## cristobalite-like boron orthophosphate, P = 8 GPa
PET-OMAD-S (machine-learned potential) results
C44: 84.02 GPa
polycrystalline Poisson's ratio ν (Hill average): 0.194
speed of sound (longitudinal, polycrystalline): 7.589 km/s
polycrystalline transverse sound velocity: 4.677 km/s
θD from elastic constants: 726.4 K

## AgInP2Se6 [P-31c], O on Se's site, in the growth that favours it most
r2SCAN+rVV10 with HSE06 band edges results
energy of defect formation with the Fermi level at the gap centre: 0.73 eV

## bayerite ATH
r2SCAN+rVV10 results
∂Eg/∂p: 112 meV/GPa
theoretical volume deformation potential of the band gap aV: -6.70 eV
theoretical dE_g^dir/d ln V: -6.41 eV
bulk modulus −V(∂P/∂V): 59.9 GPa
observed: Al(OH)3 (phase not stated): bulk modulus = 49 GPa

## CaLa₂HfO₆ [P2₁/c]
DFT (r2SCAN) results
electron Fröhlich coupling constant: 5.03
polaron binding energy E_pol (electron): 331 meV
⟨ħω_LO⟩: 61 meV